Simulation summary

SrLaNi₁₀ (P6/mmm), double counting: fixed, kelvin: 600 / PBEsol+DMFT at 600 K with a fixed double counting / spectral weight on magnetic ions normalised to the total at the poorer edge of the DMFT energy gap, assigned 0 if there is no gap or a broad band sets it: 0.0 %
Hf2VN3 (P-3m1) / GGA-PBEsol (remark: doubtful) / bulk modulus: 292 GPa